| Compound | Symmetry | Functional | Permittivity at 633 nm (ε1) | Permittivity at 633 nm (ε2) |
|---|---|---|---|---|
| intermetallic YCuSn | P63mc | DFT-r2SCAN | 11 | 39 |
| intermetallic Ba2Au4Sn3Bi | P-4m2 | DFT-r2SCAN | -4.1 | 14 |
| barium silver bismuth antimonide Ba2Ag3BiSb4 | P-4m2 | r2SCAN+rVV10 | 7.1 | 19 |
| intermetallic CoPt3 | Pmm2 | DFT-r2SCAN | -15 | 26 |
| Ba2NNiSb | P4/mmm | r2SCAN+rVV10 | 5.4 | 4.7 |
| strontium iridium copper germanide Sr2Ir3CuGe4 | P-4m2 | DFT-r2SCAN | -8.2 | 11 |
| intermetallic BaMgZnBi2 | P3m1 | r2SCAN+rVV10 | 16 | 14 |
| intermetallic La2CuZn3Ga4 | P-4m2 | DFT-r2SCAN | -1.6 | 22 |
| strontium nickel arsenide Sr2NiAs3 | Fmmm | DFT-r2SCAN | 8.0 | 12 |
| Zr4SbAsP2 | P-6m2 | DFT-r2SCAN | 3.6 | 18 |
| ScCo2B6 | Immm | DFT-r2SCAN | 4.2 | 21 |
| holmium cobalt boride HoCo3B2 | P6/mmm | DFT-r2SCAN | -1.2 | 21 |
| calcium lanthanum nickel silicide CaLaNi4Si2 | P-6m2 | DFT-r2SCAN | -2.4 | 11 |
| yttrium bismuth nitride Y4Bi2N | I4/mmm | r2SCAN+rVV10 | 2.6 | 5.6 |
| sodium gold tin telluride NaAuSnTe2 | P2/c | r2SCAN+rVV10 | 14 | 9.8 |
| intermetallic Mg8PdAu2 | Immm | DFT-r2SCAN | -6.7 | 14 |
| AsCuLaP | Imm2 | DFT-r2SCAN | 12 | 13 |
| TiPt4Al3 | Pmma | DFT-r2SCAN | 0.71 | 20 |
| hafnium titanium carbide Hf2Ti3C4 | C2/m | DFT-r2SCAN | 4.8 | 16 |
| Sc2InAl | I4/mmm | DFT-r2SCAN | 2.0 | 17 |
| Ba2Au5Ga5 | Amm2 | DFT-r2SCAN | -4.0 | 25 |
| Ti2RhSi2 | C2/m | DFT-r2SCAN | 2.3 | 22 |
| As3La6PS2 | C2/m | r2SCAN+rVV10 | 8.5 | 3.9 |
| silver platinum oxide AgPtO3 | Fd-3m | DFT-r2SCAN | 4.1 | 2.2 |